Calculated properties

Holes in LaTaO4 (Pbca) was studied in r²SCAN + SOC, where its thermoelectric power at 900 K and a carrier density of 1e+18 cm⁻³ equals 804 uV/K, its thermoelectric power at 900 K and a carrier density of 1e+19 cm⁻³ equals 605 uV/K, its thermoelectric power at 900 K and a carrier density of 1e+20 cm⁻³ equals 407 uV/K and its thermoelectric power at 900 K and a carrier density of 1e+21 cm⁻³ equals 213 uV/K. Within MACE-MPA-0 (machine-learned potential), ZnBeS2 (R3m, no. 160) ((0001) biaxial strain, ε = +1.6%) is found to have an atomic volume of 17.8 Å3/atom.